DFT results

compound, space group, method, remark, result
Co₃ZnGa₂, "P6/mmm, #191", r2SCAN meta-GGA, -, cell volume V (6 atoms) 85.26 Å³
LuRuO₄, "P2₁/c, #14", r2SCAN meta-GGA, -, cell volume V 278.6 Å³; number of formula units Z 4
Ca₂ScBiO₆, "Fm3̄m, #225", DFT-LDA, -, cell volume V (Z = 4) 524.5 Å³
TaPt₂, "Immm, #71", r2SCAN meta-GGA, -, cell volume V 94.68 Å³; number of formula units Z 2
PdCuSn₄, "P4/mmm, #123", DFT (PBEsol), -, cell volume V 132.2 Å³; number of atoms in the cell 6
SrLaAg2Sb2, P-3m1, r2SCAN meta-GGA, -, cell volume V 167.6 Å³; number of formula units Z 1
Fe₄Te₃S₅, "R3, #146", PET-OMat-S (machine-learned potential), -, cell volume V (hexagonal axes) 569.8 Å³; number of formula units Z 3; volume per atom 15.83 Å³
Sb₂SiPO₈Te(PO₄), "P2₁/m, #11", r²SCAN+rVV10, -, cell volume V 474.8 Å³; number of atoms in the cell 36; volume per atom 13.19 Å³
LuN, "Fm3̄m, #225", r²SCANh, -, cell volume V (Z = 4) 106.6 Å³
BaCu₂O₄, "Pnma, #62", r²SCAN+U, -, cell volume V (Z = 4) 438.8 Å³
LuGeSbO6, P312, HSE06 hybrid DFT, -, cell volume V 106.4 Å³; number of atoms in the cell 9
cubic CsMnF3, Pm-3m, PET-OMat-S (machine-learned potential), not the ground state, cell volume V (5 atoms) 84.99 Å³; volume per atom 17.00 Å³
CaPtN, "P4₂/mmc, #131", LAK, -, cell volume V (Z = 2) 104.7 Å³
Cd₂TeS, "I4̄2d, #122", r²SCAN+rVV10, -, cell volume V 470.9 Å³; number of formula units Z 4; volume per atom 29.43 Å³
Nb2MoAlC2, P63mc, N12, -, cell volume V (12 atoms) 152.3 Å³
cubic Cs₃AlF₆, -, r2SCAN meta-GGA, -, cell volume V (Z = 4) 795.2 Å³; volume per atom 19.88 Å³
BaCaAs₂, "P6̄m2, #187", MACE-MPA-0 (machine-learned potential), -, cell volume V 127.3 Å³; number of formula units Z 1
InAlSb₂, "P4̄m2, #115", DFT (PBEsol), -, cell volume V (8 atoms) 254.1 Å³
VCoIr2, P4/mmm, r2SCAN meta-GGA, -, cell volume V 51.80 Å³; number of formula units Z 1
BeCN₂, "I4̄m2, #119", DFT-LDA, -, cell volume V 72.65 Å³; number of formula units Z 2
Zn₉Mn₃(PO₄)₈, "P1̄, #2", r²SCAN+U, -, cell volume V 652.6 Å³; number of formula units Z 1
wolframite-type MgWO₄, -, DFT (PBE), -, cell volume V (12 atoms) 135.6 Å³; volume per atom 11.30 Å³
Fe₂O(PO₄), "I4₁md, #109", r2SCAN meta-GGA, -, cell volume V 357.4 Å³; number of formula units Z 4
Th₃Ir, "I4̄2m, #121", r2SCAN meta-GGA, -, cell volume V (32 atoms) 880.6 Å³
MgAg₂GeSe₄, "I4̄2m, #121", N12, -, cell volume V 408.1 Å³; number of formula units Z 2
TlBa₂BiO₆, "R3̄, #148", r2SCAN meta-GGA, -, cell volume V (hexagonal axes) 476.1 Å³; number of formula units Z 3
GaAl4P2Sb3, R3m, DFT-LDA, -, "cell volume V (hexagonal axes, 30 atoms) 742.0 Å³"
FeRh₁₂B₆, "Im3̄, #204", r2SCAN meta-GGA, -, cell volume V 434.7 Å³; number of atoms in the cell 38
chalcopyrite ZnSnAs₂, -, vdW-DF-cx, -, cell volume V (Z = 4) 403.0 Å³
Ag₂ZnSnS₄, "I4̄2m, #121", vdW-DF-cx, -, cell volume V 360.3 Å³; number of formula units Z 2
Ag₂Ga₂SeSTe₂, "C2, #5", HSE06 hybrid DFT, -, cell volume V 431.7 Å³; number of formula units Z 2
GdPdSn, "Pnma, #62", r2SCAN meta-GGA, -, cell volume V (Z = 4) 269.8 Å³